NdNi2SbO6 (R3) by r2SCAN+U+rVV10 -> conventional cell volume (hexagonal axes) 351.6 Å³, number of formula units Z 3
ZnO (R3m) by r2SCAN -> unit-cell volume (hexagonal axes, 24 atoms) 283.3 Å³
ReK2RbO4 (I-4) by r2SCAN -> unit cell volume 309.3 Å³, number of formula units Z 2, volume per atom 19.33 Å³
Pt3Rh4Ru2 (C2/m) by r2SCAN -> unit cell volume 255.4 Å³, number of atoms in the cell 18, volume per atom 14.19 Å³
In3AsS2 (Pmma) by r2SCANh -> unit cell volume (Z = 2) 345.8 Å³
Sn2AuNi (P-3m1) by HSE06 -> unit cell volume (Z = 1) 77.67 Å³
Ni2Si (Pnma) by PBEsol -> conventional cell volume 127.4 Å³, number of atoms in the cell 12, volume per atom 10.62 Å³
AlAuPtY3Mg3 (P-6) by r2SCAN -> cell volume (9 atoms) 202.5 Å³
AlCu2La (R-3m) by HSE06 -> cell volume (hexagonal axes, 12 atoms) 241.6 Å³, volume per atom 20.13 Å³
NiAs-type CrAs (P63/mmc) by PBEsol -> unit cell volume 61.24 Å³, number of atoms in the cell 4
beta-Ag2Te (P21/c) by SevenNet-l3i5 (machine-learned potential) -> conventional cell volume (12 atoms) 281.8 Å³
GaIn3PSb3 (Amm2) by r2SCAN -> unit-cell volume 497.8 Å³, number of atoms in the cell 16